Simulation summary

Q: What does MS1 give for Zn2TiSe4 [I-42m]?
A: The calculated bandgap energy is 1.23 eV.

Q: What does DFT-r2SCAN give for intermetallic Mg$_{5}$CuAu$_{4}$ [P4/mmm]?
A: The electronic density of states N(E$_{F}$) with SO coupling is 0.28 per eV per atom.

Q: What does HSE06+SOC give for CrB-type tantalum monoboride?
A: The undoped Seebeck coefficient at 300 K is -13 μV K⁻¹, the undoped Seebeck coefficient at 600 K is -24 μV K⁻¹ and the undoped Seebeck coefficient at 900 K is -33 μV K⁻¹.

Task: estimate the r²SCAN+U+rVV10 result for titanium ruthenium chloride (TiRuCl$_{6}$) [P31m].
Answer: per-atom electron population of the occupied Ti(3d) states 2.4, per-atom electron population of the occupied Ru(4d) states 6.8, occupied Ru 4d band center relative to the valence band maximum -1.91 eV, per-atom electron population of the occupied Cl(3p) states 5.3 and occupied Cl 3p band center relative to the valence band maximum -3.67 eV